1. Ti3Ir2Sn3 (space group P-62m), 119Sn Mössbauer spectrum: DFT (r2SCAN) isomer shift at Sn nuclei (CaSnO3 or SnO2 standard) 1.74 mm/s, QS(Sn) 1.05 mm/s, Vzz at the Sn nucleus -12.6 ×10²¹ V/m², Sn quadrupolar asymmetry parameter ηQ 0.12